| crystal | symmetry | case | theory | remark | electron band mass [m_0] |
|---|---|---|---|---|---|
| V2MgO6 | C2/m | - | DFT-r2SCAN | - | 3.30 |
| Ba3Mg4Zn2Sb6 | P31m | - | DFT-HSE06 | - | 0.30 |
| Cu4O9P2 | Pnma | - | DFT-r2SCAN | - | 4.00 |
| ZnAs2Te | R3m | +1% biaxial strain in the (0001) plane, other dimensions held | rev-vdW-DF2 | doubtful | 0.21 |
| Fr3TeSe | P-6 | - | rMGGAC | doubtful | 0.51 |
| InSc3Na4S8 | R-3m | - | DFT-r2SCAN | - | 0.39 |
| ordered MoSe0.5Te1.5 | C2/m | - | DFT-HSE06 | - | 0.53 |
| C18H14N2O2 | P-1 | - | r2SCAN+rVV10 | - | 7.80 |
| Na2HgNiF7 | Imma | - | r2SCAN+U | - | 5.50 |
| SnCu2BaS3Se | P1 | - | DFT-r2SCAN | - | 0.28 |
| ordered PbSn0.5Si0.5P2 | I-4 | - | r2SCAN+rVV10 | - | 0.32 |
| Bi4SSeTe4 | Cm | - | r2SCAN+D3(BJ) | - | 0.18 |
| ordered GeSe0.5S1.5 | Cm | - | r2SCAN+rVV10 | - | 0.61 |
| Mn8O13F3 | Pm | - | r2SCAN+U | - | 3.40 |
| Fe2FrTe3 | Cmcm | - | r2SCAN+rVV10 | - | 2.70 |
| Ba3CaTc2N6 | P-3m1 | - | DFT-r2SCAN | - | 1.40 |
| C5H7N11O6 | P-1 | pressurized to 0.5 GPa | TM | doubtful | 3.87 |
| TiBaPoO6 | P-31c | - | DFT-r2SCAN | - | 0.77 |
| La17Al4Si9N33 | F-43m | - | DFT-r2SCAN | - | 1.50 |
| Sb2SeSI2 | Pm | - | r2SCAN+rVV10 | - | 0.34 |
| Sc3Na3TeS8 | R-3m | - | DFT-r2SCAN | - | 1.20 |
| wurtz-stannite ZnCu2SiS4 | - | - | DFT-r2SCAN | - | 0.26 |
| NaMg4SbBi2 | P4/mmm | - | DFT-r2SCAN | doubtful | 0.37 |
| TiSiC2 | P-4m2 | - | DFT-PBEsol | - | 0.50 |
| Cs2AsF5 | I4mm | - | DFT-r2SCAN | - | 1.58 |
| CsH | Pm-3m | - | DFT-r2SCAN | - | 0.40 |
| TiNpAgO6 | P-31c | - | DFT-r2SCAN | - | 19.00 |
| C2HI5 | Pnma | pressurized to 1.5 GPa | r2SCAN+rVV10+SOC | - | 0.56 |
| CaSr2O3 | P-3m1 | - | DFT-r2SCAN | - | 0.54 |
| ordered AlP0.125As0.75Sb0.125 | R3m | - | DFT-r2SCAN | - | 0.33 |
| HfZrSi2O8 | I-4m2 | - | DFT-r2SCAN | - | 2.50 |
| ordered BiScSe2Te0.25S0.75 | Pm | - | r2SCAN+D3(BJ) | doubtful | 0.42 |